Computed values

At the PBEsol+DMFT level, Os4FeGa5 in P4/mmm, #123 (-1.6% (110) biaxial strain) shows an electronic heat capacity coefficient γ of 26.05 mJ/(mol K²).